Calculated properties

Q: What does r²SCAN give for ZrPt8 (space group I4/mmm)?
A: The cell volume V is 283.7 Å³, the number of atoms in the cell is 18 and the volume per atom is 15.76 Å³.

Q: What does PET-MAD-S 1.6 (machine-learned potential) give for CdSSe2Zn2 (space group Cm)?
A: The volume of the conventional unit cell (12 atoms) is 281.1 Å³ and the volume per atom is 23.43 Å³.

Q: What does GGA-PBEsol give for O4SiTi (space group F-43m)?
A: The conventional cell volume is 494.5 Å³ and the number of formula units Z is 4.

Task: estimate the SevenNet-l3i5+D3(BJ) (machine-learned potential) result for LaNaS2 (space group I4_1/amd).
Answer: unit cell volume 391.7 Å³ and number of formula units Z 4

Q: What does vdW-DF3-opt1 give for MgCu3B (space group Pm-3m)?
A: The conventional cell volume (Z = 1) is 61.72 Å³.

Q: What does r²SCAN give for Co2Fe4S2Sb5Sr2Ta5 (space group I-4m2)?
A: The unit cell volume is 737.6 Å³, the number of atoms in the cell is 40 and the volume per atom is 18.44 Å³.

Task: estimate the PET-OMat-S (machine-learned potential) result for CePdSb (space group P6_3/mmc).
Answer: conventional cell volume (6 atoms) 148.0 Å³

Task: estimate the GGA-PBEsol result for Fe6SiZn (space group P4/mmm) (remark: doubtful: it relaxed to a cell whose proportions differ from the given one's by over 8%).
Answer: volume of the conventional unit cell (Z = 1) 87.88 Å³